Task: estimate the r2SCAN+rVV10 result for the Sc3InN(100)/TiAlN2(001) [rock salt (100)] interface.
Answer: interface separation energy 1.60 J/m^2, minimum interfacial distance 2.51 angstrom and contact potential difference 1.98 eV

Task: estimate the r2SCAN with spin–orbit coupling result for Ti2Fe21B6 (Fm-3m).
Answer: Ti orbital moment for magnetization along the a axis -0.020 Bohr magnetons

Task: estimate the DFT (r2SCAN) result for YAu2In3 (Pmc21).
Answer: CIE L* 86, a* coordinate in CIELAB color space 0.00, CIELAB b* 1 and C* (CIELAB color) 1

Q: What does r2SCAN+U give for Ba4CaCu2Cr4F28 (C2)?
A: The valence-band separation Ev1 − Ev2 within the VBM spin channel is 0.01 eV and the energy separation between the spin-up and spin-down valence-band maxima is 0.94 eV.

Q: What does DFT (r2SCAN) give for Sc6GaP2Se3 (C2/m)?
A: The ε2^inter(3 eV) is 8.2 and the ε2^inter(5 eV) is 8.6.

Q: What does DFT (r2SCAN) give for AuRhSnS3 (Cmcm)?
A: The number of electrons in occupied 5d states per Au atom is 9.6, the centroid of the occupied Au 5d PDOS (EF = 0) is -4.09 eV, the number of electrons in occupied 4d states per Rh atom is 7.8, the centroid of the occupied Rh 4d PDOS (EF = 0) is -2.96 eV, the number of electrons in occupied 5s states per Sn atom is 1.5 and the centroid of the occupied Sn 5s PDOS (EF = 0) is -6.94 eV.

Task: estimate the DFT (r2SCAN) result for LaPdGeSi2 (I4mm).
Answer: number of electrons in occupied 5d states per La atom 2.1, centroid of the occupied La 5d PDOS (EF = 0) -3.40 eV, number of electrons in occupied 4f states per La atom 0.2, centroid of the occupied La 4f PDOS (EF = 0) -1.79 eV, number of electrons in occupied 4d states per Pd atom 9.2 and centroid of the occupied Pd 4d PDOS (EF = 0) -4.57 eV

Q: What does DFT (r2SCAN) give for Ca2LaSbN (P4/mmm)?
A: The electric field gradient Vzz at Ca is -7.94 ×10²¹ V/m², the Ca quadrupolar asymmetry parameter ηQ is 0.06, the unsigned quadrupole coupling constant (QCC) of Ca is 7.83 MHz, the highest NQR transition frequency for Ca is 1.68 MHz, the electric field gradient Vzz at La is -31.7 ×10²¹ V/m² and the La quadrupolar asymmetry parameter ηQ is 0.00.

Task: estimate the DFT (r2SCAN) result for Sc6Ga2CN (Fm-3m).
Answer: ε′(633 nm) 14 and imaginary permittivity ε″ at 633 nm 23

Q: What does DFT (r2SCAN) give for NbFeCoIr (Pmmm)?
A: The incompressibility is 220 GPa.

Q: What does r2SCAN+rVV10 give for MnHfTe4 (P2/m)?
A: The ħω_p is 2.91 eV, the root-mean-square Fermi velocity is 4.54 ×10⁵ m/s, the ρ·λ is 29.2 ×10⁻¹⁶ Ω m², the ωp,min is 2.28 eV, the maximum plasma frequency is 3.32 eV and the ρλ product along the best axis is 22.2 ×10⁻¹⁶ Ω m².

Task: estimate the RPBE result for CsCl-type YIr.
Answer: net magnetization 0.00 μ_B/atom